First-principles data

non-crystalline La0.55Si0.45Ox was studied in r²SCAN+rVV10 (remark: a learned potential made the glass), where its phonon entropy at 300 K equals 2.47 k_B per atom and its zero point energy E_ZP equals 76.0 meV atom⁻¹.

amorphous Si45Y35B20 oxynitride with 20% N was studied in r²SCAN+rVV10 (remark: a learned potential made the glass), where its phonon entropy at 300 K equals 1.90 k_B per atom and its zero point energy E_ZP equals 95.3 meV atom⁻¹.